Calculated properties

r²SCAN gives an Er5Ga3 contact to BeTe (001) an interface energy of -0.48 J/m². r²SCAN gives Ru-99 Mossbauer data on Co2Ga4Ru in I4/mmm an isomer shift against Ru metal (Ru) of -0.46 mm/s, a quadrupole coupling (Ru) of -0.07 mm/s, a field gradient Vzz (Ru) of -0.93 ×10²¹ V/m² and a field gradient's asymmetry (Ru) of 0.00. r²SCAN predicts that NPdTi2Zr in P4/mmm has a quadrupole coupling size (Ti) of 55.2 MHz, a highest NQR line (Ti) of 11.8 MHz, a field gradient Vzz (N) of 0.23 ×10²¹ V/m², a field gradient's asymmetry (N) of 0.00, a quadrupole coupling size (N) of 0.116 MHz and a highest NQR line (N) of 0.087 MHz. PET-MAD-S 1.6 (machine-learned potential) predicts that Cs2NaAlBr6 in Fm-3m has a bulk modulus of 19 GPa.